C₄H₂Ag₂O₄ in P2₁/c, No. 14 / HSE / calculated smallest direct gap 3.12 eV / calculated SOC-corrected band gap 3.03 eV
GaMn₆Ge in P4/mmm, No. 123, biaxial ε∥ = +2%, (100) plane / r²SCAN / calculated E_gap 0.00 eV
RuMnLaCaO₆ in Pc, No. 7 / r2SCAN+U / CBM effective mass 0.86 m₀
Sr₂Sb₂Te in I4/mmm, No. 139 / r2SCAN+rVV10 / bare Drude plasma energy 5.17 eV / minimum unscreened plasma energy over polarizations 0.39 eV / energy of the lowest-lying plasmon 12.92 eV / plasmonic figure of merit −ε′/ε″ at 633 nm 0.47 / percentage of solar radiation absorbed by an opaque slab 45 %
C₂₆H₂₀N₂O₈ in P1̄, No. 2 / r2SCAN+rVV10 / elastic shear modulus 4.8 GPa / elastic modulus 13.2 GPa / negative ratio of transverse to axial strain 0.36 / density ρ 1.56 g cm⁻³ / hydrostatic bulk modulus 12.9 GPa / universal anisotropic index 13
Ba2CaBi2 in Ibam / r2SCAN+rVV10 / Ba 5p PDOS per atom integrated over occupied states 6.0 / normalized first moment of the occupied Ba 5p projected density of states about the VBM -13.93 eV / Bi 6s PDOS per atom integrated over occupied states 1.8 / normalized first moment of the occupied Bi 6s projected density of states about the VBM -9.80 eV / Bi 6p PDOS per atom integrated over occupied states 4.9 / normalized first moment of the occupied Bi 6p projected density of states about the VBM -1.24 eV
Y2Ni4SnGe3 in P-4m2 / r²SCAN / elastic shear modulus 48.8 GPa / elastic modulus 130 GPa / negative ratio of transverse to axial strain 0.33 / density ρ 7.52 g cm⁻³ / hydrostatic bulk modulus 127 GPa / universal anisotropic index 0.36
ZnHgMg₂Se₄ in I4̄2m, No. 121 / r2SCAN+rVV10 / Hg 5d PDOS per atom integrated over occupied states 10 / normalized first moment of the occupied Hg 5d projected density of states about the VBM -6.04 eV / Zn 3d PDOS per atom integrated over occupied states 10 / normalized first moment of the occupied Zn 3d projected density of states about the VBM -6.02 eV / Se 4p PDOS per atom integrated over occupied states 5.2 / normalized first moment of the occupied Se 4p projected density of states about the VBM -1.89 eV
RuZrO₄ in Pca2₁, No. 29 / r²SCAN / max. atomic moment 0.97 μ_B / magnetic polarization J 0.00 T / abs((N_↑ − N_↓)/(N_↑ + N_↓)) at EF 0.00 %
Ga₁₆Ru₇Sc₆ in Fm3̄m, No. 225 / r²SCAN / bare Drude plasma energy 2.62 eV / energy of the lowest-lying plasmon 16.87 eV / plasmonic figure of merit −ε′/ε″ at 633 nm 0.06 / percentage of solar radiation absorbed by an opaque slab 44 % / luminous transmittance of a 10 nm thick film 31 % / ⟨ε2^inter⟩ (800–2500 nm) 44
VLa₃PbO₈ in Cmcm, No. 63, calculated at 600 K / r²SCAN / phonon thermal conductivity along the a axis 1.8 W m-1 K-1 / b-axis lattice thermal conductivity 0.87 W m-1 K-1 / phonon thermal conductivity parallel to c 1.6 W m-1 K-1
KCl(100)/Ca₄Al₆O₁₃(100) junction / r2SCAN+rVV10 with HSE06 band edges / valence band offset ΔEv (positive if lower in Ca₄Al₆O₁₃) -1.11 eV / conduction band offset ΔEc (positive if lower in Ca₄Al₆O₁₃) -0.113 eV